{"formula": "AuInSnSe₃", "sg": "Cmcm", "case": "hole carriers", "xc": "HSE06+SOC", "maximum PF/τ at 300 K [×10¹⁰ W/(m K² s)]": 5.2, "maximum PF/τ at 600 K [×10¹⁰ W/(m K² s)]": 14, "maximum PF/τ at 900 K [×10¹⁰ W/(m K² s)]": 20}
{"formula": "Zr₂Fe₂Si₂C", "sg": "C2/m", "xc": "r²SCAN", "calculated band gap [eV]": 0.00}
{"formula": "LaMnRuP₂", "sg": "I4̄m2", "xc": "r²SCAN", "remark": "metallic, and in good metals electrons carry most of the heat", "Pugh's ductility index (B/G)": 2.18, "longitudinal acoustic velocity [km s⁻¹]": 5.23, "transverse speed of sound [km s⁻¹]": 2.79, "Debye velocity [km s⁻¹]": 3.12, "Debye temperature θD [K]": 356, "lower limit of lattice thermal conductivity [W/m·K]": 0.89}
{"formula": "SnBi₄S₇", "sg": "P3̄m1", "case": "uniaxial strain ε = +2.4% along [112̄0]", "xc": "LDA", "strain energy Es [meV atom⁻¹]": 3.241, "uniaxial stress (tension positive) [GPa]": 1.788}
{"formula": "ordered Hf₀.₅Zr₀.₅Si", "sg": "Amm2", "xc": "r²SCAN", "electron-phonon coupling constant λ": 0.170, "electronic MFP λe (T = 300 K) [nm]": 19.45}
{"formula": "BaCuSi", "sg": "P2₁3", "xc": "r²SCAN", "average Ba Bader charge [e]": 1.19, "average Cu Bader charge [e]": -0.50, "average Si Bader charge [e]": -0.69}
{"formula": "SrWON₂", "sg": "Pca2₁", "xc": "r²SCAN", "wavenumber of the highest-lying longitudinal polar phonon [cm⁻¹]": 1032}
{"formula": "Rb4SrCd3F12", "sg": "Im-3m", "xc": "r²SCAN", "η of the EFG at Cd": 0.00}